GGA-PBEsol gives RbCdBiI6 (P312) a cell volume V of 415.4 Å³ and a number of atoms in the cell of 9.
HISS gives BaGd2O3 (C2/m) a cell volume V (12 atoms) of 195.5 Å³.
Stillinger-Weber (force field) gives CdZn5S3Se3 (Cm) a cell volume V (Z = 2) of 531.7 Å³ and a volume per atom of 22.16 Å³.
r²SCAN gives MnCo3 (P-6m2) (remark: doubtful) a cell volume V (Z = 1) of 46.04 Å³ and a volume per atom of 11.51 Å³.